Computed values

Formula	Space group	Theory	Direct absorption onset at α = 1 μm⁻¹ [eV]	Calculated absorption edge offset above E$_g$ [eV]	Direct absorption onset at α = 10 μm⁻¹ [eV]	α$_{dir}$(589 nm) [per μm]	Theoretical maximum power conversion efficiency of a 0.5 μm thick solar cell from direct absorption [%]
ZnGeF6	P-31c	r2SCAN shifted to the HSE06 gap	7.84	0.65	8.33	0.00	0.0
BaSi(BO$_3$)$_2$	R$\bar{3}$	r2SCAN shifted to the HSE06 gap	7.23	0.55	7.80	0.00	0.0
NiGaRhO$_4$	P4$_1$22	r2SCAN+U shifted to the HSE06 gap	3.51	0.47	3.98	0.00	1.5
C$_{22}$H$_{16}$Ag$_4$N$_{14}$O$_{12}$	P$\bar{1}$	r2SCAN+rVV10 shifted to the HSE06 gap	3.83	0.05	4.51	0.00	0.2